Simulation summary

We ran GGA-PBEsol on beryllium zinc sulfide (BeZnS2) in P-4m2 and found that its min. optical phonon freq. at Γ (imag. as negative) is 142.4 cm^-1, its average high-frequency dielectric constant is 5.737, its mean coefficient of linear thermal expansion at T = 300 K is 6.491 10⁻⁶/K, its linear thermal expansivity normal to the c-axis at 300 K is 6.372 10⁻⁶/K, its CTE ∥ c at 300 K is 6.728 10⁻⁶/K and its thermodynamic Grüneisen parameter γ_th at 300 K is 0.828.